Calculations on tetragonal As2GaNi9 [P4/mmm] with r2SCAN yield an imaginary part of the dielectric constant due to interband transitions at 3 eV of 9.3 and an imaginary part of the dielectric constant due to interband transitions at 5 eV of 9.5.